Crystal & Symmetry & Theory & Result \\
\hline
lithium hydroxide & P4/nmm & MACE-MPA-0 (a learned potential that was trained on PBE), at its own relaxed structure and not DFT's & unit cell volume 64.68 Å³; number of atoms in the cell 6 \\
nitrogen & C2/c & rVV10 & unit cell volume (8 atoms) 159.1 Å³ \\